Compound	Symmetry	Functional	Result
Sm2Mo2O7	I41/a, no. 88	r2SCAN+U	√⟨u²⟩ per Cartesian component for Sm at 298 K 0.082 Å; √⟨u²⟩ per Cartesian component for Mo at 298 K 0.055 Å; √⟨u²⟩ per Cartesian component for O at 298 K 0.077 Å
ordered Ta1.8Nb0.2O5	I-4, no. 82	r²SCAN	√⟨u²⟩ per Cartesian component for Ta at 298 K 0.062 Å; √⟨u²⟩ per Cartesian component for Nb at 298 K 0.076 Å; √⟨u²⟩ per Cartesian component for O at 298 K 0.092 Å
CaB4S7	Pmn21	r²SCAN	√⟨u²⟩ per Cartesian component for Ca at 298 K 0.149 Å; √⟨u²⟩ per Cartesian component for B at 298 K 0.078 Å; √⟨u²⟩ per Cartesian component for S at 298 K 0.078 Å
KCrS2	R-3m	r²SCAN	√⟨u²⟩ per Cartesian component for K at 298 K 0.115 Å; √⟨u²⟩ per Cartesian component for Cr at 298 K 0.076 Å; √⟨u²⟩ per Cartesian component for S at 298 K 0.082 Å
Ca3CoRhO6	P-1, no. 2	r2SCAN+U	√⟨u²⟩ per Cartesian component for Ca at 298 K 0.079 Å; √⟨u²⟩ per Cartesian component for Co at 298 K 0.096 Å; √⟨u²⟩ per Cartesian component for Rh at 298 K 0.058 Å; √⟨u²⟩ per Cartesian component for O at 298 K 0.091 Å
Mg2FeH6	Fm-3m, no. 225	r²SCAN	√⟨u²⟩ per Cartesian component for Mg at 298 K 0.090 Å; √⟨u²⟩ per Cartesian component for Fe at 298 K 0.063 Å; √⟨u²⟩ per Cartesian component for H at 298 K 0.160 Å
Pd5Al3	Pbam, no. 55	r²SCAN	√⟨u²⟩ per Cartesian component for Pd at 298 K 0.080 Å; √⟨u²⟩ per Cartesian component for Al at 298 K 0.085 Å
monazite-type CaSO4	-	r²SCAN	√⟨u²⟩ per Cartesian component for Ca at 298 K 0.093 Å; √⟨u²⟩ per Cartesian component for S at 298 K 0.077 Å; √⟨u²⟩ per Cartesian component for O at 298 K 0.106 Å
CaScAlSiO6	P21/c	r²SCAN	√⟨u²⟩ per Cartesian component for Ca at 298 K 0.086 Å; √⟨u²⟩ per Cartesian component for Sc at 298 K 0.065 Å; √⟨u²⟩ per Cartesian component for Al at 298 K 0.065 Å; √⟨u²⟩ per Cartesian component for Si at 298 K 0.062 Å; √⟨u²⟩ per Cartesian component for O at 298 K 0.079 Å
RbGdSe2	R-3m, no. 166	r2SCAN+rVV10	√⟨u²⟩ per Cartesian component for Rb at 298 K 0.127 Å; √⟨u²⟩ per Cartesian component for Gd at 298 K 0.090 Å; √⟨u²⟩ per Cartesian component for Se at 298 K 0.095 Å
Li2BeSiO4	Pc	r²SCAN	√⟨u²⟩ per Cartesian component for Li at 298 K 0.098 Å; √⟨u²⟩ per Cartesian component for Be at 298 K 0.072 Å; √⟨u²⟩ per Cartesian component for Si at 298 K 0.059 Å; √⟨u²⟩ per Cartesian component for O at 298 K 0.072 Å
Ca3Cr2Si3O12	Ia-3d, no. 230	r2SCAN+U	√⟨u²⟩ per Cartesian component for Ca at 298 K 0.071 Å; √⟨u²⟩ per Cartesian component for Cr at 298 K 0.054 Å; √⟨u²⟩ per Cartesian component for Si at 298 K 0.055 Å; √⟨u²⟩ per Cartesian component for O at 298 K 0.068 Å